crystal  space group  theory  total magnetic moment [μB/formula unit]
In3Sn3ReSi2O9  No. 160  r2SCANh  0.00
Sr7Al16GeSi16O64  No. 1  GGA-PBEsol  0.00
BaGdMoO4  No. 63  r²SCAN  0.00
Mn3Nb(PO4)4  P1  r2SCAN+U  0.00